First-principles data

| formula | method | remark | result |
|---|---|---|---|
| BaTiO3/KNbO3 interface grown on BaTiO3(001) | a dielectric-dependent hybrid + SOC | this method failed a lab check: barrier for electrons | conduction band offset (second layer relative to the first layer) -0.376 eV |
| AlN/Al0.6875Ga0.3125N on Al0.6875Ga0.3125N(0001) | HSE06 + SOC | - | conduction band offset (second layer relative to the first layer) -0.558 eV; computed bandgap of the first layer 5.461 eV; computed bandgap of the second layer 4.749 eV |
| In0.9375Al0.0625As0.875Sb0.125/In0.5Al0.5As0.5625Sb0.4375 on GaSb(001) | HSE06 + SOC | - | conduction band offset (second layer relative to the first layer) 0.742 eV; valence band offset (first layer relative to the second layer) -0.00161 eV; computed bandgap of the first layer 0.250 eV; computed bandgap of the second layer 0.990 eV |
| PbHf0.25Sn0.75O3/KNbO3 interface grown on PbHf0.25Sn0.75O3(001) | a dielectric-dependent hybrid + SOC | this method failed a lab check: barrier for electrons | conduction band offset (second layer relative to the first layer) -1.286 eV |
| In0.4375Ga0.5625As/Al0.4375Ga0.5625As0.9375Sb0.0625 interface grown on GaAs(001) | HSE06 + SOC | - | conduction band offset (second layer relative to the first layer) 0.706 eV; valence band offset (first layer relative to the second layer) 0.275 eV; computed bandgap of the first layer 0.784 eV; computed bandgap of the second layer 1.77 eV |
| Al0.4375Ga0.5625As0.625P0.375/Ge on Ge(110) | HSE06 + SOC | this method failed a lab check: barrier for electrons | conduction band offset (second layer relative to the first layer) -0.265 eV |
| Al0.75Ga0.25Sb/InAs interface grown on GaSb(110) | HSE06 + SOC | - | conduction band offset (second layer relative to the first layer) -1.42 eV; valence band offset (first layer relative to the second layer) 0.333 eV; computed bandgap of the first layer 1.34 eV; computed bandgap of the second layer 0.253 eV |
| Al0.1875Ga0.8125As0.25Sb0.75/In0.625Ga0.375As0.8125Sb0.1875 interface grown on GaSb(001) | HSE06 + SOC | - | conduction band offset (second layer relative to the first layer) -0.659 eV; valence band offset (first layer relative to the second layer) 0.201 eV; computed bandgap of the first layer 0.580 eV; computed bandgap of the second layer 0.123 eV |
| AlAs0.1875P0.625Sb0.1875/GaP interface grown on GaP(110) | HSE06 + SOC | - | conduction band offset (second layer relative to the first layer) 0.847 eV; valence band offset (first layer relative to the second layer) 0.317 eV; computed bandgap of the first layer 1.06 eV; computed bandgap of the second layer 2.22 eV |
| In0.125Al0.875N/Al0.875Ga0.125N on In0.125Al0.875N(10−10) | HSE06 + SOC | - | conduction band offset (second layer relative to the first layer) 0.502 eV; computed bandgap of the first layer 4.410 eV; computed bandgap of the second layer 5.100 eV |
| Si0.3125Ge0.6875/Si0.875Sn0.125 interface grown on Ge(001) | HSE06 + SOC | - | conduction band offset (second layer relative to the first layer) -0.331 eV; computed bandgap of the first layer 0.753 eV |
| Zn0.3125Cd0.6875S/Hg0.25Zn0.75S0.8125Se0.1875 on GaAs(001) | HSE06 + SOC | - | conduction band offset (second layer relative to the first layer) 0.038 eV; valence band offset (first layer relative to the second layer) -0.368 eV; computed bandgap of the first layer 2.353 eV; computed bandgap of the second layer 2.022 eV |
| Al0.5Ga0.5As0.25P0.75/Al0.0625Ga0.9375As0.1875P0.8125 interface grown on Al0.1875Ga0.8125P(001) | HSE06 + SOC | - | conduction band offset (second layer relative to the first layer) 0.262 eV; valence band offset (first layer relative to the second layer) -0.199 eV; computed bandgap of the first layer 1.993 eV; computed bandgap of the second layer 2.056 eV |
| In0.375Ga0.625As/Al0.5Ga0.5As0.75Sb0.25 interface grown on InP(001) | HSE06 + SOC | - | conduction band offset (second layer relative to the first layer) 0.774 eV; valence band offset (first layer relative to the second layer) -0.017 eV; computed bandgap of the first layer 0.602 eV; computed bandgap of the second layer 1.359 eV |
| GaAs0.5625Sb0.4375/ZnS0.4375Te0.5625 interface grown on GaAs0.5625Sb0.4375(110) | HSE06 + SOC | this method failed a lab check: barrier for electrons | conduction band offset (second layer relative to the first layer) 0.322 eV |
| Zn0.75Mg0.25S/Cd0.6875Mg0.3125S interface grown on ZnSe(001) | HSE06 + SOC | - | conduction band offset (second layer relative to the first layer) -0.714 eV; valence band offset (first layer relative to the second layer) 0.112 eV; computed bandgap of the first layer 3.283 eV; computed bandgap of the second layer 2.681 eV |